DFT results

[PET-MAD-S 1.6 (machine-learned potential)] Ga2PAs (Cm): cell volume = 343.6 Å³, number of formula units Z = 4
[PBEsol] SnPb3Se4 (R3m): cell volume (hexagonal axes) = 673.6 Å³, number of formula units Z = 3
[r2SCAN] Ag7Cu (C2/m): cell volume (16 atoms) = 265.5 Å³, volume per atom = 16.60 Å³
[r²SCAN+rVV10] forsterite (Mg2SiO4) (Pnma): cell volume (Z = 4) = 285.3 Å³, volume per atom = 10.19 Å³
[r2SCAN] HgAl2 (Fm-3m): cell volume = 244.0 Å³, number of formula units Z = 4
[r²SCAN+D3(BJ)] SbGaSe2Te (C2/m): cell volume = 522.7 Å³, number of formula units Z = 4
[PBE+U] ErGdFe4 (P-3m1): cell volume = 194.0 Å³, number of formula units Z = 2
[r²SCAN-L] MgLi2SiS4 (I-42m): cell volume = 312.8 Å³, number of atoms in the cell = 16, volume per atom = 19.55 Å³
[PBE+D3(BJ)] Sb2Se2Te (R3m): cell volume (hexagonal axes, 15 atoms) = 417.6 Å³
[PBEsol+D3(BJ)] BaMg2SbBi (P3m1): cell volume (5 atoms) = 154.9 Å³
[EAM (force field)] α-Ti3Au (Pm-3m): cell volume = 72.28 Å³, number of formula units Z = 1
[r²SCAN+rVV10] CeNpPO (Cmc2_1): cell volume (16 atoms) = 365.3 Å³
[PBEsol] NaSbS2 (Pm): cell volume = 91.83 Å³, number of atoms in the cell = 4
[HSE06] ilmenite CdSnO3 (R-3): cell volume (hexagonal axes) = 389.4 Å³, number of formula units Z = 6
[LDA] MgCd2ZnTe4 (Cm): cell volume = 509.0 Å³, number of formula units Z = 2, volume per atom = 31.82 Å³
[PBEsol] CdIn2PbO6 (R3): cell volume (hexagonal axes, Z = 3) = 399.0 Å³
[r2SCAN] Bi3SbO2Te4 (Cm): cell volume (20 atoms) = 594.2 Å³, volume per atom = 29.71 Å³
[r2SCAN] Zn2PAt (I-42d): cell volume = 428.1 Å³, number of formula units Z = 4
[PBEsol] L21 Ru2FeSn: cell volume = 232.4 Å³, number of formula units Z = 4
[r2SCAN] Al2Cr2WO12 (P-1): cell volume (34 atoms) = 494.0 Å³
[r²SCAN+rVV10] Hg2CdZnS4 (Pm): cell volume = 190.0 Å³, number of formula units Z = 1, volume per atom = 23.75 Å³
[PBE+D3(BJ)] Ba2AuScCl8 (P4mm): cell volume = 325.8 Å³, number of formula units Z = 1
[r2SCAN] FeCr2Te4 (C2/m): cell volume (14 atoms) = 342.2 Å³
[PBEsol] MoIr7 (P-6m2): cell volume = 113.3 Å³, number of atoms in the cell = 8, volume per atom = 14.17 Å³